NbO (Pm-3m), dilute Sn solute by DFT-r2SCAN (remark: it replaces Nb; with a chemical potential of -0.38 eV for the replaced atom) → solution energy relative to the elemental solute 2.77 eV
VMg₂O₄ (I4/mmm) by DFT-r2SCAN → largest atom-resolved magnetic moment 0.72 μ_B, magnetisation μ_0M 0.00 T, energy change from FM to the most stable non-FM ordering -82 meV per magnetic atom
SrCa3Hf4O12 (Pm), N on O's site, site 2c at 0.69 0.31 0.66, in the growth that favours it most by r²SCAN with HSE06 band edges (remark: further charges may be stable) → midgap formation energy 1.35 eV
In0.125Ga0.875As0.625Sb0.375/Al0.5Ga0.5As0.375Sb0.625 on InP(001) by HSE06+SOC → conduction band offset E_c(Al₀.₅Ga₀.₅As₀.₃₇₅Sb₀.₆₂₅) − E_c(In₀.₁₂₅Ga₀.₈₇₅As₀.₆₂₅Sb₀.₃₇₅) 0.687 eV, valence band offset E_v(In₀.₁₂₅Ga₀.₈₇₅As₀.₆₂₅Sb₀.₃₇₅) − E_v(Al₀.₅Ga₀.₅As₀.₃₇₅Sb₀.₆₂₅) 0.0600 eV, calculated energy gap of In₀.₁₂₅Ga₀.₈₇₅As₀.₆₂₅Sb₀.₃₇₅ 0.596 eV, calculated energy gap of Al₀.₅Ga₀.₅As₀.₃₇₅Sb₀.₆₂₅ 1.34 eV
P63/mmc MoS2(0001) on R-3 Y6WO12(11-20) by r²SCAN+rVV10 with HSE06 band edges → valence band offset E_v(MoS₂) − E_v(Y₆WO₁₂) -0.0319 eV, conduction band offset E_c(MoS₂) − E_c(Y₆WO₁₂) -3.00 eV
Ag₅Pd₅Ba₂ (Pmmm) by DFT-r2SCAN (remark: metallic, and in good metals electrons carry most of the heat) → K/G 2.32, longitudinal sound velocity 3.93 km s⁻¹, shear wave velocity 2.06 km s⁻¹, Debye-averaged speed of sound 2.30 km s⁻¹, T_D 250 K, theoretical minimum κ_L 0.59 W/m·K
Hf₂Se (P6₃/mmc) by PBEsol+SOC → superconducting Tc (mu* = 0.10) 0.00 K, superconducting Tc (mu* = 0.16) 0.00 K
WRu7 (P-6m2), (0001) surface by RPBE → RPBE adsorption energy of H -0.55 eV, E_ads of CO (RPBE) -1.812 eV, difference in adsorption energy (H minus CO) calculated with the RPBE functional 1.26 eV